Computed values

## silver zirconium fluoride (Ag<sub>7</sub>Zr<sub>6</sub>F<sub>31</sub>) (space group R-3)
r2SCAN meta-GGA results
volumetric elastic modulus: 88 GPa